Task: estimate the DFT-r2SCAN result for As3BaPt3 (space group Pm-3n).
Answer: unit-cell volume (Z = 2) 326.6 Å³